First-principles data

According to B3PW91, SrCu2SiTe4 (I222) has a cell volume of 478.5 Å³, a number of formula units Z of 2 and a volume per atom of 29.91 Å³. At the MACE-MPA-0 (machine-learned potential) level, U2AsN2 (P-3m1) shows a cell volume (Z = 1) of 84.76 Å³ and a volume per atom of 16.95 Å³. At the PET-OMat-S (machine-learned potential) level, In6GaAlN8 (P3m1) shows a cell volume of 235.4 Å³ and a number of atoms in the cell of 16. According to r2SCAN+rVV10, PtRhTe2 (R3m) has a cell volume (hexagonal axes, Z = 3) of 269.8 Å³.